Cu1 H1 S1 (P2_1) by r²SCAN+D4 -> conventional cell volume (Z = 2) 84.96 Å³
Ge3Sb2Se2Te4 (R3m) by LDA -> conventional cell volume (hexagonal axes) 873.0 Å³, number of atoms in the cell 33, volume per atom 26.45 Å³